Calculations on L12 PtNi3 (Pm-3m) (+2% biaxial strain in the (110) plane) with PBEsol+DMFT yield an electronic heat capacity coefficient γ of 45.48 mJ/(mol K²). Calculations on hexagonal VAl2 (P6/mmm) with PBEsol+DMFT yield an electronic heat capacity coefficient γ of 11.550 mJ/(mol K²). Calculations on tetragonal TiPd12Au3 (P4/mmm) with r2SCAN meta-GGA yield an energy above hull of 15 meV/atom, a cohesive energy of 4.24 eV/atom, a states at Fermi level of 0.99 per eV per atom, an unenhanced Sommerfeld coefficient of 37.3 mJ/(mol K²), a density of 12.95 g/cm³ and a formation energy with spin-orbit coupling of -0.231 eV/atom. Calculations on orthorhombic RbNiPu2Se4 (Cmcm) with r²SCAN+rVV10 yield an energy above hull of 29 meV/atom, a cohesive energy of 4.52 eV/atom, a states at Fermi level of 0.35 per eV per atom, an unenhanced Sommerfeld coefficient of 6.48 mJ/(mol K²), a density of 7.36 g/cm³ and a formation energy with spin-orbit coupling of -1.505 eV/atom.